Calculated properties

* TiN(001)–Pt(001) interface: r2SCAN+rVV10 equilibrium interfacial distance d0 1.98 Å
* rutile-structured GeO₂(100)–Bi(0001) interface: r2SCAN+rVV10 equilibrium interfacial distance d0 2.80 Å
* rutile-structured SiO₂(110)–Au(111) interface: r2SCAN+rVV10 equilibrium interfacial distance d0 2.43 Å